rhombohedral GeTb2Te (R-3m, no. 166)
functional: PBEsol, quasi-harmonic to first order, at constant pressure, with the electrons' part, if any
heat capacity at constant pressure at 300 K by PBEsol: 98.8 J/(mol K)

orthorhombic Al2BaSi2 (Pnma, no. 62)
functional: PBEsol, quasi-harmonic to first order, at constant pressure, with the electrons' part, if any
heat capacity at constant pressure at 300 K by PBEsol: 113.5 J/(mol K)

inverse perovskite AlNNd3
functional: PBEsol, quasi-harmonic to first order, at constant pressure, with the electrons' part, if any
heat capacity at constant pressure at 300 K by PBEsol: 118.0 J/(mol K)

trigonal BaHgLi2Sb2 (P3m1, no. 156)
functional: PBEsol, quasi-harmonic to first order, at constant pressure, with the electrons' part, if any
heat capacity at constant pressure at 300 K by PBEsol: 147.0 J/(mol K)

tetragonal ErGa2Zn2 (I4/mmm, no. 139)
functional: PBEsol, quasi-harmonic to first order, at constant pressure, with the electrons' part, if any
heat capacity at constant pressure at 300 K by PBEsol: 123.0 J/(mol K)

Th3NbInSn4 (Cmcm)
functional: PBEsol, quasi-harmonic to first order, at constant pressure
heat capacity at constant pressure at 300 K by PBEsol: 225.0 J/(mol K)

cubic ErTl (Pm-3m, no. 221)
functional: PBEsol, quasi-harmonic to first order, at constant pressure, with the electrons' part, if any
heat capacity at constant pressure at 300 K by PBEsol: 51.8 J/(mol K)

tetragonal Al4Ba (I4/mmm, no. 139)
functional: PBEsol, quasi-harmonic to first order, at constant pressure, with the electrons' part, if any
heat capacity at constant pressure at 300 K by PBEsol: 118.0 J/(mol K)

SrAg4Cd2 (I4/mmm)
functional: PBEsol, quasi-harmonic to first order, at constant pressure, with the electrons' part, if any
heat capacity at constant pressure at 300 K by PBEsol: 179.9 J/(mol K)

cubic Ag5Yb (F-43m, no. 216)
functional: PBEsol, quasi-harmonic to first order, at constant pressure, with the electrons' part, if any
heat capacity at constant pressure at 300 K by PBEsol: 155.4 J/(mol K)